Computed values

Q: What does DD-RSH-CAM give for N vacancy in BaSi7N10 (Pc) (site 2a at 0.22 0.16 0.34) (remark: further charges may be stable)?
A: The ε(3+/+) − E_v is 1.29 eV, the E_c − ε(3+/+) is 5.02 eV, the ε(+/0) − E_v is 3.78 eV, the E_c − ε(+/0) is 2.52 eV, the ε(0/−) − E_v is 4.42 eV and the E_c − ε(0/−) is 1.89 eV.

Task: estimate the DFT-r2SCAN result for the 121Sb Mössbauer spectrum of Mn3Cr3Sb2O16 (Cm).
Answer: average Mössbauer isomer shift (IS) referenced to InSb 7.38 mm/s

Task: estimate the DFT-r2SCAN result for Hf4AgAuN2 (Amm2).
Answer: Hf 5d PDOS at E_F (states/eV/Hf atom) 0.39, Ag 4d PDOS at E_F (states/eV/Ag atom) 0.035, Au 5d PDOS at E_F (states/eV/Au atom) 0.053 and N 2p PDOS at E_F (states/eV/N atom) 0.047

Q: What does DFT-r2SCAN give for Ti5Zn6In (Immm)?
A: The resistivity–mean free path product along the worst axis is 66.9 ×10⁻¹⁶ Ω m².